{"compound": "BrHSnTe", "space_group": "No. 160", "method": "r2SCAN+D3(BJ)-ATM+SOC", "cell volume (hexagonal axes, 12 atoms) [Å³]": 281.3}